Simulation summary

PBE+U gives CoMn3Cs4F12 (R-3m, no. 166) a unit cell volume (hexagonal axes) of 1068 Å³ and a number of atoms in the cell of 60.

MACE-MPA-0 (machine-learned potential) predicts that AgCo (R-3m, no. 166) has a unit cell volume (hexagonal axes, Z = 3) of 87.85 Å³.

EAM (force field) gives NiCoW4 (R-3m, no. 166) (remark: doubtful: it relaxed to a cell whose proportions differ from the given one's by over 8%) a unit cell volume (hexagonal axes) of 305.2 Å³ and a number of formula units Z of 3.

optB88-vdW predicts that TiNbSiGe (Pmmm, no. 47) has a unit cell volume of 65.39 Å³, a number of atoms in the cell of 4 and a volume per atom of 16.35 Å³.